According to r2SCAN, Pd6GaBi in P4/mmm, tetragonal has a resistivity times mean free path along worst axis of 42.0 ×10⁻¹⁶ Ω m².

According to r2SCAN, Sr3Pd3In in Cmcm, orthorhombic has a mean Bader basin volume (Sr) of 21.1 Å³, a mean Bader basin volume (Pd) of 31.0 Å³ and a mean Bader basin volume (In) of 29.1 Å³.